{"compound": "rhombohedral scandium aluminate", "space_group": "R3c, No. 161", "method": "DFT (LDA)", "cell volume (hexagonal axes) [Å³]": 285.0, "number of atoms in the cell": 30}
{"compound": "orthorhombic Hf3Pd4Si4 (hafnium palladium silicide)", "space_group": "Immm, No. 71", "method": "SevenNet-l3i5 (machine-learned potential)", "cell volume V (22 atoms) [Å³]": 356.7}
{"compound": "Li2CaMgBr4Cl2", "space_group": "P1", "method": "DFT (LDA)", "unit cell volume (Z = 1) [Å³]": 228.0}
{"compound": "Ba2CuPtGe6", "space_group": "Amm2", "method": "OFR2", "unit cell volume (Z = 2) [Å³]": 418.4}
{"compound": "orthorhombic PbCd2HgSe4 (lead cadmium mercury selenide)", "space_group": "Fmm2, No. 42", "method": "PET-OMat-S (machine-learned potential)", "unit cell volume [Å³]": 1045, "number of formula units Z": 4}
{"compound": "tetragonal CeNiGe (cerium nickel germanide)", "space_group": "I41md, No. 109", "method": "DFT-r2SCAN", "unit-cell volume [Å³]": 239.4, "number of atoms in the cell": 12}
{"compound": "orthorhombic LiCuSnTe2 (lithium copper tin telluride)", "space_group": "Pnma, No. 62", "method": "r2SCAN+rVV10", "unit cell volume (20 atoms) [Å³]": 494.8}
{"compound": "Sc5Re2C7", "space_group": "Cmmm", "method": "DFT-r2SCAN", "unit-cell volume (28 atoms) [Å³]": 341.3, "volume per atom [Å³]": 12.19}
{"compound": "tetragonal TiSn3Si4S16", "space_group": "I-4m2, No. 119", "method": "PBE+D3(BJ)", "cell volume V (48 atoms) [Å³]": 1083}
{"compound": "trigonal Hf2C (hafnium carbide)", "space_group": "P-31m, No. 162", "method": "r2SCAN+SOC", "cell volume V (9 atoms) [Å³]": 145.0}
{"compound": "BaPt4", "space_group": "R-3m", "method": "revTPSS", "cell volume V (hexagonal axes, Z = 18) [Å³]": 1734, "volume per atom [Å³]": 19.27}
{"compound": "W3Ru3AlSi2", "space_group": "P-62m", "method": "PET-OMat-S (machine-learned potential)", "conventional cell volume (9 atoms) [Å³]": 130.0}
{"compound": "KAgAlF6", "space_group": "C2", "method": "SevenNet-l3i5 (machine-learned potential)", "remark": "doubtful", "cell volume V (Z = 2) [Å³]": 300.3, "volume per atom [Å³]": 16.68}
{"compound": "monoclinic AlGaAs2 (aluminum gallium arsenide)", "space_group": "Pm, No. 6", "method": "GFN1-xTB (tight binding)", "unit cell volume [Å³]": 364.8, "number of formula units Z": 4}
{"compound": "monoclinic Ta3NbC2 (tantalum niobium carbide)", "space_group": "Pm, No. 6", "method": "DFT-r2SCAN", "unit cell volume [Å³]": 83.30, "number of formula units Z": 1}
{"compound": "rhombohedral ordered Ba0.5Sr0.5O", "space_group": "R-3m, No. 166", "method": "r2SCAN+rVV10", "cell volume V (hexagonal axes) [Å³]": 227.0, "number of atoms in the cell": 12}
{"compound": "orthorhombic SnHfO4 (tin hafnium oxide)", "space_group": "Cmmm, No. 65", "method": "WC", "cell volume [Å³]": 150.4, "number of atoms in the cell": 12}
{"compound": "triclinic Sr16Mn7ZrMo8O48", "space_group": "P-1, No. 2", "method": "r2SCAN+U", "volume of the conventional unit cell (Z = 1) [Å³]": 1034}
{"compound": "Tl3VO4", "space_group": "I-42m", "method": "DFT-r2SCAN", "conventional cell volume (16 atoms) [Å³]": 335.2}
{"compound": "LuAlH6", "space_group": "R-3m", "method": "DFT-HSE06", "cell volume V (hexagonal axes, 24 atoms) [Å³]": 193.8}
{"compound": "tetragonal Ba-Cd-Tl compound BaCdTl3", "space_group": "I4mm, No. 107", "method": "DFT-r2SCAN", "volume of the unit cell [Å³]": 319.0, "number of formula units Z": 2}
{"compound": "rhombohedral HfTiFe3Sb2 (hafnium titanium iron antimonide)", "space_group": "R3m, No. 160", "method": "DFT-r2SCAN", "conventional cell volume (hexagonal axes) [Å³]": 323.3, "number of atoms in the cell": 21}
{"compound": "trigonal Nb-W-Mo compound Nb2W4Mo3", "space_group": "P-3m1, No. 164", "method": "DFT-r2SCAN", "unit cell volume [Å³]": 145.8, "number of formula units Z": 1}
{"compound": "orthorhombic Pt2PdSi (platinum palladium silicide)", "space_group": "Pmc21, No. 26", "method": "DFT-PBE", "remark": "doubtful: the cell's symmetry or starting geometry may have kept it from a lower structure", "volume of the unit cell [Å³]": 122.1, "number of atoms in the cell": 8, "volume per atom [Å³]": 15.27}